According to PBEsol+SOC, hexagonal AlCo3GaSr [P6_3/mmc] (remark: another spin order may be lower) has a total magnetic moment of 2.11 μB/formula unit.

According to r²SCAN+U, orthorhombic Cs4F10Ni3 [Cmce] has a total magnetic moment of 0.00 μB/formula unit.

According to r²SCAN+rVV10, In5Se5Cl [P21/m] has a total magnetic moment of 0.00 μB/formula unit.

According to DFT-PBE, monoclinic Si4W3Y2 [P2_1/c] has a total magnetic moment of 0.00 μB/formula unit.

According to DFT-PBEsol, rhombohedral BiCsO6RaTe [R-3m] has a total magnetic moment of 0.00 μB/formula unit.

At the DFT-r2SCAN level, Fe9P [P63/mmc] shows a total magnetic moment of 22.89 μB/formula unit.

According to r²SCAN+rVV10, tetragonal Cl2I2Rb2Yb [I4/mmm] has a total magnetic moment of 0.00 μB/formula unit.

According to DFT-r2SCAN, Mg2ZnTeO6 [P-1] has a total magnetic moment of 0.00 μB/formula unit.

At the PBEsol+SOC level, Co3Pd5 [P4/mmm] shows a total magnetic moment of 7.39 μB/formula unit.

At the DFT-r2SCAN level, NbMoAs2S4 [P2/m] shows a total magnetic moment of 0.00 μB/formula unit.

At the DFT-r2SCAN level, tetragonal La2O5W [P4/m] shows a total magnetic moment of 0.00 μB/formula unit.

At the DFT-r2SCAN level, hexagonal MnTh6Tl2 [P-62m] shows a total magnetic moment of 0.00 μB/formula unit.

According to r²SCAN+rVV10, monoclinic As4BrLiO6 [C2/m] has a total magnetic moment of 0.00 μB/formula unit.

At the DFT (LDA) level, tetragonal MnNi2Sb [P4_2/mmc] (remark: not the ground state) shows a total magnetic moment of 4.00 μB/formula unit.

According to optB86b-vdW, tetragonal Co5Ga4Mn [P4/mmm] has a total magnetic moment of 4.69 μB/formula unit.

According to DFT-HSE06, rhombohedral F6MoZn [R-3] has a total magnetic moment of 2.0 μB/formula unit.